DFT results

Compound	Space group	Functional	Remark	Result
CsTl4I5	P4/mmm, #123	r2SCAN+rVV10	-	magnetic moment per formula unit 0.00 μB
VGeO4	I41md, #109	LDA+U	other calculations of this phase find no net moment	magnetic moment 1.00 μB per formula unit
La5Mg3	P4/mmm, #123	r²SCAN	-	magnetic moment 1.91 μB/formula unit
Cu2V2O7 (copper pyrovanadate)	P-1, #2	r2SCAN+U	-	magnetic moment 0.00 μB per formula unit
K3Cd2PuO6	C2/m	r²SCAN	-	total spin moment 0.00 μB/formula unit
V3Ni3Sb4	I-4	PBE	another spin order may be lower	magnetic moment 2.93 μB/formula unit
LaZn3N3	P63/mmc, #194	HSE06	-	total spin moment 0.00 μB/formula unit
Ba3Cr2O8 (barium chromate(V))	R-3m, #166	r2SCAN+rVV10	the magnetic order is undecided	net magnetic moment 0.00 μB/formula unit
Co7H	R-3	r²SCAN	-	magnetic moment 12.86 μB per formula unit
Fe2GaC	P-6m2, #187	SOGGA	-	total magnetic moment 0.00 μB per formula unit
Cd2TeSe	P-4m2, #115	HSE06	-	magnetic moment per formula unit 0.00 μB
YScCo2Ge2	P-3m1, #164	r²SCAN	-	magnetic moment 2.13 μB per formula unit